Q: What does DFT-r2SCAN give for MnAl₃N₄ (Cm, monoclinic)?
A: The formation energy ΔEcp relative to the most competing phases is 120 meV/atom and the DOS(EF) is 0.17 per eV per atom.

Task: estimate the r2SCAN+U result for LaV₃O₆ (P2₁/c, monoclinic).
Answer: formation energy ΔEcp relative to the most competing phases 31 meV/atom

Q: What does DFT-r2SCAN give for CaB₂H₈ (Pmna, orthorhombic)?
A: The formation energy ΔEcp relative to the most competing phases is 240 meV/atom.

Q: What does DFT-r2SCAN give for Mg₈Al₁₆O₃₁ (R3m, rhombohedral)?
A: The formation energy ΔEcp relative to the most competing phases is 61 meV/atom and the cohesive energy (E_coh) is 6.05 eV per atom.